{"formula": "NpGaGe", "sg": "Cc", "xc": "r2SCAN meta-GGA", "remark": "the magnetic order is undecided", "magnetic moment per atom [μ_B/atom]": 1.34}
{"formula": "Ti3Ta2MoB4", "sg": "#38", "xc": "r2SCAN meta-GGA", "magnetic moment per atom [μ_B/atom]": 0.00}
{"formula": "Be2ThB2O7", "sg": "#62", "xc": "r2SCAN meta-GGA", "magnetic moment per atom [μ_B/atom]": 0.00}
{"formula": "PtRuAgAl", "sg": "#119", "case": "on the lattice of TiRuAgAl", "xc": "DFT (PBEsol)", "remark": "doubtful", "magnetic moment per atom [μ_B/atom]": 0.00}
{"formula": "AgZn2InTe4", "sg": "#121", "xc": "r2SCAN+rVV10", "magnetic moment per atom [μ_B/atom]": 0.00}
{"formula": "Rb3Mg3H2F7", "sg": "Pmmm", "xc": "r2SCAN+rVV10", "magnetic moment per atom [μ_B/atom]": 0.00}
{"formula": "LiSnS2", "sg": "#166", "xc": "r2SCAN+rVV10", "magnetic moment per atom [μ_B/atom]": 0.00}
{"formula": "BaNiF4", "sg": "#160", "xc": "r2SCAN meta-GGA", "remark": "the magnetic order is undecided", "magnetic moment per atom [μ_B/atom]": 0.11}